| Crystal | Symmetry | System | Functional | Result |
|---|---|---|---|---|
| La2Zn4GeSi3 | P-4m2 | - | DFT (r2SCAN) | modulus of rigidity 41.7 GPa; Young's modulus 107 GPa; Poisson ratio 0.29; density 6.06 g/cm^3; bulk modulus under hydrostatic loading 83.4 GPa; universal anisotropy index A^U 0.49 |
| CaZnSiGeN<sub>4</sub> | I-4 | +1% biaxial strain in the (001) plane | PET-OMAD-S+D3(BJ) (machine-learned potential) | volume per atom 11.5 A^3/atom |